Calculated properties

- Ni$_6$AuZn$_5$ (001) surface (space group P2/m), 12.5 Å film: r²SCAN+rVV10 theoretical electronic band gap 0.00 eV
- YLuNi$_2$Sb$_2$ (space group P$\bar{4}$m2), 2 + 2 superlattice: PBEsol atomic volume 20.1 Å^3/atom
- C54 titanium disilicide (space group Fddd), -0.8% biaxial strain in the (100) plane: LDA DOS within ~0.2 eV of E$_F$ 0.367 states/eV per atom
- Sr$_2$Bi$_2$O$_2$Te$_3$ (space group C2/m), holes: r²SCAN+SOC (remark: The undoped crystal's own electrons and holes change the coefficient by 10 μV/K or more up to 10¹⁹ per cm³ at 900 K, and the second set's often at heavier doping and lower temperature too. Those values hang on the gap, and on giving electrons and holes the same relaxation time. r2SCAN usually makes a gap too narrow. HSE06 gives these bands a gap of 0.84 eV) thermoelectric power at 900 K and a carrier density of 1e+18 cm⁻³ 269 μV K⁻¹, thermoelectric power at 900 K and a carrier density of 1e+19 cm⁻³ 403 μV K⁻¹, thermoelectric power at 900 K and a carrier density of 1e+20 cm⁻³ 238 μV K⁻¹, thermoelectric power at 900 K and a carrier density of 1e+21 cm⁻³ 83 μV K⁻¹
- Hf2RuCu (space group Fm-3m): SevenNet-l3i5 (machine-learned potential) formation energy per atom -0.41 eV per atom
- YPd$_6$Sn (space group P4/mmm): r²SCAN Drude plasma energy ħΩ_p 3.74 eV, root-mean-square Fermi velocity 6.57 ×10⁵ m/s, ρ·λ 24.2 ×10⁻¹⁶ Ω m², ω$_p$,min 3.69 eV, Drude plasma energy (maximum over directions) 3.85 eV, product of resistivity and electron mean free path along the most favourable axis 22.4 ×10⁻¹⁶ Ω m²
- Pu5Ga3 (space group I4/mcm): r²SCAN density of states at the Fermi level with spin-orbit coupling 1.25 per eV per atom
- Ca5Pb3 (space group P63/mcm): r²SCAN unscreened Drude plasma frequency ħω_p 1.87 eV, minimum unscreened plasma energy over polarizations 1.26 eV, energy of the lowest plasmon mode 8.32 eV, opaque-surface solar absorptance α$_{sol}$ 54 %, fraction of daylight transmitted by a 10-nm-thick film 29 %, spectral width of the hyperbolic regime 0.00 eV
- chalcopyrite-type ZGP: DD-RSH-CAM theoretical smallest valence-to-conduction band gap at the same k-point 1.950 eV [measured: smallest direct gap = 2.37 eV (chalcopyrite, 298 K)]
- ordered Cd$_{0.75}$Hg$_{0.25}$TlCl (space group I$\bar{4}$2m), +2.4% biaxial strain in the (001) plane, other dimensions held: HSE06 theoretical electronic band gap 0.00 eV
- Pd$_8$CuAl$_2$ (space group C2/m): r²SCAN unscreened Drude plasma frequency ħω_p 4.85 eV, minimum unscreened plasma energy over polarizations 4.14 eV, LSPR quality factor −ε′/ε″ (λ = 633 nm) 0.47, opaque-surface solar absorptance α$_{sol}$ 35 %, fraction of daylight transmitted by a 10-nm-thick film 27 %, spectral width of the hyperbolic regime 0.00 eV
- BaCuO2 (space group P4/mmm), neutral O vacancy, 32-atom cell: r²SCAN+D4 DOS within ~0.4 eV of E$_F$ 0.195 states/eV per atom
- BaSrCu2As2 (space group P-3m1): HSE06 theoretical electronic band gap 0.23 eV
- LiLaAg$_2$P$_2$ (space group P$\bar{3}$m1): r²SCAN atomic volume 18.8 Å^3/atom
- 2H-tungsten(IV) selenide, B dopant on a Se site: r²SCAN+rVV10 with HSE06 band edges (−/0) CTL above the VBM 0.26 eV, (−/0) CTL below the CBM 1.25 eV
- Rb$_2$VOF$_4$ (space group Pna2$_1$): r²SCAN+U spontaneous magnetization 0.089 T